DFT results

compound, symmetry, case, method, "lattice part of the thermal conductivity parallel to c at room temperature (Boltzmann transport theory, HSE06 hybrid DFT) [W m⁻¹ K⁻¹]"
Rb2BaSnTe4, "P21212, orthorhombic", temperature: 300, HSE06, 0.22
MgZn3O4, P63mc, temperature: 300, HSE06, 36.36
LaZnSnH, "P3m1, trigonal", temperature: 300, HSE06, 4.31
CuCdAlTe3, "C2221, orthorhombic", temperature: 300, HSE06, 4.66